DFT results

* TiNi6Al [P4/mmm, tetragonal]: r²SCAN (remark: the magnetic order is undecided) net moment 0.57 μB/formula unit
* La16VSi11 [P-4]: r²SCAN (remark: the magnetic order is undecided) magnetic moment 7.10 μB per formula unit
* La3Co2O7 [Cmcm, orthorhombic]: PBE+U magnetic moment per formula unit 0.00 μB
* PbNb2O6 [P-31m, trigonal]: r2SCAN+rVV10 total magnetic moment per formula unit 0.00 μB
* Y2CO [I4_1/amd, tetragonal]: r²SCAN net magnetic moment 0.00 μB per formula unit
* rock-salt ScSb [Fm-3m]: BEEF-vdW magnetic moment 0.00 μB/formula unit
* Fe2PdNi2 [P4/mbm, tetragonal]: GGA-PBEsol (remark: another spin order may be lower) net moment per formula unit 7.34 μB
* Ru11Co [Pmm2, orthorhombic]: GGA-PBE (remark: another spin order may be lower) net moment per formula unit 0.87 μB
* Sc3FeC4 [Immm, orthorhombic]: r²SCAN total magnetic moment 0.50 μB/formula unit
* CoNi3 [I4/mmm]: GGA-PBEsol net magnetic moment per formula unit 3.50 μB
* Ir3Te2Se6 [R-3, rhombohedral]: r²SCAN net magnetic moment per formula unit 0.00 μB
* Ba3Mo2O7 [I4/mmm, tetragonal]: r2SCAN0 net moment per formula unit 0.00 μB